K2PuCl5 (Pnma) was studied in r2SCAN+U, where its cell volume (Z = 4) equals 891.2 Å³.
Hg3Bi3Te5Se (Cm) was studied in GGA-PBEsol (remark: doubtful: the cells may differ in a second way, such as a distortion that only some of them made, so their differences needn't come from the stated change), where its cell volume (24 atoms) equals 710.5 Å³.
Cd7S5Te2 (R3m) was studied in r²SCAN, where its volume of the conventional unit cell (hexagonal axes, 42 atoms) equals 1175 Å³ and its volume per atom equals 27.97 Å³.
Within r2SCAN+rVV10, CsAl(NH2)4 (P4/n) is found to have a cell volume V of 284.5 Å³ and a number of formula units Z of 2.
Sr2ZrNb4O9 (P4/mmm) was studied in r²SCAN, where its volume of the unit cell equals 212.3 Å³ and its number of atoms in the cell equals 16.
TiGaH6 (R-3m) was studied in GGA-PBEsol, where its unit cell volume (hexagonal axes) equals 151.8 Å³, its number of formula units Z equals 3 and its volume per atom equals 6.323 Å³.
Li2SrSiTe4 (I-42m) was studied in r²SCAN, where its unit cell volume (16 atoms) equals 484.6 Å³.
Within DFT-LDA, 33R-SiC (R3m) is found to have a unit cell volume (hexagonal axes, 66 atoms) of 674.2 Å³ and a volume per atom of 10.22 Å³.
Within r²SCAN, Ho2SbO2 (I4/mmm) is found to have a unit cell volume of 198.1 Å³ and a number of atoms in the cell of 10.
Li3MgZn6Al2 (R3m) was studied in MACE-MPA-0 (machine-learned potential), where its cell volume V (hexagonal axes) equals 592.7 Å³ and its number of atoms in the cell equals 36.
Cu2AlBSe4 (I-4) was studied in PET-MAD-S 1.6 (machine-learned potential), where its unit cell volume (16 atoms) equals 307.8 Å³.
VO (Cmc21) was studied in r2SCAN+U+rVV10, where its unit cell volume (Z = 32) equals 637.4 Å³ and its volume per atom equals 9.960 Å³.
Within PET-OMat-S (machine-learned potential), PdPtHgTe3 (C2/m) is found to have a volume of the conventional unit cell of 612.7 Å³ and a number of formula units Z of 4.
Mo6PtNi2 (P-3m1) was studied in HSE, where its cell volume (9 atoms) equals 129.8 Å³.
KCuH2 (I4/mcm) was studied in r2SCAN+rVV10, where its volume of the conventional unit cell equals 241.0 Å³ and its number of atoms in the cell equals 16.
Within r²SCAN, CuAlSnTe4 (I-4) is found to have a unit cell volume of 444.4 Å³ and a number of formula units Z of 2.
Within r²SCAN, scandium monosulphide (P63/mmc) is found to have a unit cell volume (8 atoms) of 142.0 Å³.
epsilon-Fe2N-type vanadium hemicarbide was studied in DFT-LDA, where its volume of the conventional unit cell (9 atoms) equals 93.59 Å³.
MgCdGe2P4 (I-4) was studied in GGA-PBEsol, where its unit cell volume (16 atoms) equals 352.1 Å³.
TaNb2P3 (Fdd2) was studied in r²SCAN, where its cell volume equals 761.5 Å³ and its number of formula units Z equals 8.
CoAuGa3 (P3m1) was studied in DFT-LDA, where its conventional cell volume (Z = 1) equals 74.24 Å³.
Al2C (P63/mmc) was studied in optB88-vdW, where its cell volume V equals 81.45 Å³, its number of atoms in the cell equals 6 and its volume per atom equals 13.57 Å³.
Within r²SCAN, Cd2HgTe3 (Pm) is found to have a volume of the conventional unit cell (Z = 2) of 424.3 Å³.
TiMo2Se2Te4 (P3m1) was studied in r2SCAN+rVV10, where its cell volume V equals 227.0 Å³, its number of formula units Z equals 1 and its volume per atom equals 25.22 Å³.